First-principles data

GeSi3TiV (space group C2) / PBE / unit cell volume (Z = 2) 167.3 Å³
Th5Ru19P12 (space group P-62m) / r2SCAN / cell volume 550.4 Å³ / number of atoms in the cell 36 / volume per atom 15.29 Å³
Ra4BaS5 (radium barium sulfide) (space group P63/mmc) / r2SCAN+rVV10 / cell volume (20 atoms) 700.6 Å³ / volume per atom 35.03 Å³
Ge2O6Th (space group C2/m) / r2SCAN / conventional cell volume (Z = 2) 223.4 Å³ / volume per atom 12.41 Å³
anatase HfO2 / PBEsol / unit-cell volume (Z = 4) 168.1 Å³
C40 Ge2Ta / r2SCAN+rVV10 / cell volume (9 atoms) 143.0 Å³ / volume per atom 15.89 Å³
Sr3Cu2Zn2Sb4 (strontium copper zinc antimonide) (space group P-3m1) / MACE-MPA-0 (machine-learned potential) / unit cell volume (Z = 1) 297.5 Å³ / volume per atom 27.05 Å³
half-Heusler TiNiGe (space group F-43m) / PBEsol / cell volume V 175.1 Å³ / number of formula units Z 4 / volume per atom 14.59 Å³
Na2SrAg2As2 (space group R-3m) / r2SCAN / unit cell volume (hexagonal axes, 21 atoms) 482.4 Å³
Pb2LuTaO6 (lead lutetium tantalum oxide) (space group P21/c) / r2SCAN+rVV10 / cell volume (40 atoms) 563.2 Å³ / volume per atom 14.08 Å³
AcCrS3 (actinium chromium sulfide) (space group Pnma) / HSE06 / volume of the conventional unit cell 430.8 Å³ / number of atoms in the cell 20
intermetallic Ag5Li3 (space group P4/mmm) / PET-MAD-S 1.6 (machine-learned potential) / unit cell volume (8 atoms) 141.5 Å³
Al4AsGa4P7 (space group P3m1) / PET-OMAD-S (machine-learned potential) / volume of the conventional unit cell 329.5 Å³ / number of atoms in the cell 16
Rb8ZrMo6O24 (space group C2/m) / r2SCAN / volume of the conventional unit cell 1430 Å³ / number of atoms in the cell 78
cubic antiperovskite Ca3OSn / LAK / unit cell volume 114.8 Å³ / number of atoms in the cell 5
intermetallic Pt3Rh (space group P-6m2) / PBEsol / cell volume V (4 atoms) 58.81 Å³ / volume per atom 14.70 Å³
intermetallic TaPd3 (space group Pm-3m) / PBEsol / volume of the unit cell 60.06 Å³ / number of atoms in the cell 4
GeSi (space group P63/mmc) / r2SCAN / conventional cell volume 71.14 Å³ / number of atoms in the cell 4
Ag2InAlTe4 (space group I-4) / r2SCAN / unit-cell volume 518.2 Å³ / number of atoms in the cell 16 / volume per atom 32.39 Å³
wurtzite CdTe (space group P63mc) / LDA / volume of the unit cell 132.8 Å³ / number of atoms in the cell 4
CaNi2O3 (calcium nickel oxide) (space group Immm) / PBE+U / unit cell volume (12 atoms) 129.6 Å³
SrCa3Si2 (strontium calcium silicide) (space group Pmc21) / r2SCAN / volume of the conventional unit cell (12 atoms) 347.6 Å³ / volume per atom 28.97 Å³
KCaIrH6 (potassium calcium iridium hydride) (space group F-43m) / MACE-MPA-0 (machine-learned potential) / conventional cell volume 435.7 Å³ / number of atoms in the cell 36
TiMn2Te6 (titanium manganese telluride) (space group C2/m) / rev-vdW-DF2 / volume of the unit cell (Z = 2) 466.2 Å³